{"compound": "ScInS2", "space_group": "R-3m, No. 166", "method": "r2SCAN0", "volume of the conventional unit cell (hexagonal axes, Z = 3) [Å³]": 272.7}
{"compound": "BaMg2Bi2", "space_group": "I4/mmm, No. 139", "method": "PBEsol", "unit-cell volume [Å³]": 314.8, "number of formula units Z": 2}
{"compound": "CdSiO3", "space_group": "Pnma", "method": "r2SCAN", "unit cell volume [Å³]": 184.4, "number of atoms in the cell": 20, "volume per atom [Å³]": 9.219}
{"compound": "wurtzite BP", "method": "PBEsol", "volume of the conventional unit cell (4 atoms) [Å³]": 46.18}
{"compound": "TaVN", "space_group": "Cm, No. 8", "method": "MACE-MPA-0 (machine-learned potential)", "unit-cell volume [Å³]": 218.9, "number of atoms in the cell": 18}
{"compound": "BiP", "space_group": "R3m, No. 160", "method": "r2SCAN", "cell volume V (hexagonal axes) [Å³]": 156.2, "number of formula units Z": 3}
{"compound": "Ba2Ca2Ag4As3P", "space_group": "Cm, No. 8", "method": "PBEsol", "cell volume [Å³]": 564.9, "number of formula units Z": 2}
{"compound": "perovskite SrFeO3", "method": "r2SCAN", "volume of the conventional unit cell (5 atoms) [Å³]": 56.36, "volume per atom [Å³]": 11.27}